HSE predicts that a random mixed crystal of SrRu0.5Mo0.5O3 (Pm-3m) has a theoretical band gap of 0.65 eV.